Calculated properties

Q: What does DFT (PBE) give for orthorhombic Al3BN4 [#36]?
A: The unit cell volume (Z = 4) is 299.1 Å³ and the volume per atom is 9.348 Å³.

Task: estimate the DFT (r2SCAN) result for monoclinic Pr2Ti3O9 [#5].
Answer: cell volume 692.7 Å³ and number of atoms in the cell 56

Task: estimate the DFT (PBEsol) result for cubic Cs2GeI6 [#225].
Answer: unit cell volume 1452 Å³, number of atoms in the cell 36 and volume per atom 40.33 Å³

Q: What does BLYP+U give for rhombohedral NaBiSe2 [#166]?
A: The unit cell volume (hexagonal axes, Z = 3) is 352.2 Å³.

Q: What does DFT (r2SCAN) give for triclinic Mo2NiRh9 [#2]?
A: The cell volume is 165.0 Å³ and the number of atoms in the cell is 12.

Q: What does MS0 give for orthorhombic W2B3 [#44]?
A: The cell volume is 96.16 Å³ and the number of formula units Z is 2.

Q: What does PET-OMAD-S (machine-learned potential) give for rhombohedral GeSi8C [#160]?
A: The volume of the unit cell (hexagonal axes) is 545.9 Å³ and the number of formula units Z is 3.

Q: What does optB86b-vdW give for HfS2 [P63/mmc]?
A: The volume of the conventional unit cell is 132.4 Å³ and the number of atoms in the cell is 6.